{"compound": "Al7GaCa2", "space_group": "P4mm, #99", "method": "r²SCAN", "average imaginary part of the interband relative permittivity (800–2500 nm)": 21}
{"compound": "MgHf2O5", "space_group": "Cmcm", "method": "r²SCAN", "average linear CTE at 100 K [ppm/K]": 1.6, "average linear CTE at 200 K [ppm/K]": 4.1, "average linear CTE at 300 K [ppm/K]": 5.4, "average linear CTE at 400 K [ppm/K]": 6.2, "average linear CTE at 500 K [ppm/K]": 6.6, "average linear CTE at 700 K [ppm/K]": 7.0}
{"compound": "mariinskite (beryllium chromite)", "method": "r2SCAN+U", "O rms displacement from equilibrium along a, ⟨u_a²⟩^(1/2), at 298 K [Å]": 0.061, "rms displacement of O along the b axis at 298 K [Å]": 0.061, "square root of the c-axis mean-square displacement (MSD) of O at 298 K [Å]": 0.059}
{"compound": "ZnCoZr3", "space_group": "Cmc21, #36", "method": "r²SCAN", "calculated density [g/cm3]": 7.06, "E_compound − E_competing phases [meV atom⁻¹]": 14, "atomisation energy per atom [eV/atom]": 4.90, "N(EF) [per eV per atom]": 0.79}
{"compound": "Ba2Pd6InAs", "space_group": "R-3m", "method": "r²SCAN", "first-neighbor distance r(Pd–As) [Å]": 2.43, "first-neighbor distance r(Pd–In) [Å]": 2.65, "first-neighbor distance r(Ba–Pd) [Å]": 3.31}
{"compound": "AuAgPt", "space_group": "C2/m, #12", "method": "r²SCAN", "elastic constant C11 [GPa]": 248, "elastic constant C12 [GPa]": 150, "elastic constant C13 [GPa]": 128, "elastic constant C22 [GPa]": 202, "elastic constant C23 [GPa]": 147, "elastic constant C33 [GPa]": 199}
{"compound": "zircon-type hafnium orthosilicate", "method": "r²SCAN", "zz component of the O electric-field-gradient tensor in its principal axis system [×10²¹ V/m²]": 4.70, "EFG asymmetry (O)": 0.84, "absolute value of eQV_zz/h at the oxygen nucleus [MHz]": 2.91, "highest nuclear quadrupole resonance frequency of oxygen [MHz]": 0.790}
{"compound": "TaLaN3", "space_group": "P21/c, #14", "method": "r²SCAN", "average QTAIM charge of La [e]": 1.94, "average QTAIM charge of Ta [e]": 2.53, "average QTAIM charge of N [e]": -1.49}
{"compound": "NiCdO2", "space_group": "Fd-3m, #227", "method": "r2SCAN+U", "calculated Eg^dir [eV]": 0.96}
{"compound": "double perovskite barium indium niobate", "system": "temp. 600 K", "method": "r²SCAN", "frequency ω at which the normalized cumulative κL of 100 nm grains reaches 50% [cm-1]": 114, "frequency ω at which the normalized cumulative κL of 100 nm grains reaches 90% [cm-1]": 265}
{"compound": "Na2HfWO6", "space_group": "R-3", "system": "(10-14) surface", "method": "r²SCAN", "remark": "perhaps lowered by a distortion", "surface energy γ [J/m²]": 1.20}
{"compound": "PtCa6Sb2", "space_group": "P-62m, #189", "method": "r2SCAN+rVV10", "Ca 3d PDOS at EF (states/eV/Ca atom)": 0.34, "Pt 5d PDOS at EF (states/eV/Pt atom)": 0.050, "Sb 5s PDOS at EF (states/eV/Sb atom)": 0.008, "Sb 5p PDOS at EF (states/eV/Sb atom)": 0.16}
{"compound": "Ag4CaBa", "space_group": "P6/mmm, #191", "method": "r²SCAN", "resistivity ρa at T = 300 K [uOhm cm]": 11, "ρc(300 K) [uOhm cm]": 32}
{"compound": "InHgSr2", "space_group": "Fm-3m, #225", "method": "r2SCAN+rVV10", "calculated density [g/cm3]": 6.40, "E_compound − E_competing phases [meV atom⁻¹]": 10, "atomisation energy per atom [eV/atom]": 2.39, "N(EF) [per eV per atom]": 0.71}
{"compound": "CuIrSr3", "space_group": "Pmmn, #59", "method": "r²SCAN", "electronic density of states N(EF) with SO coupling [per eV per atom]": 0.27}
{"compound": "brookite (titania)", "system": "interstitial H atom, in the growth environment that most promotes this defect", "method": "r2SCAN with HSE06 band edges", "remark": "further charges may be stable", "defect formation energy at mid-gap [eV]": -0.32}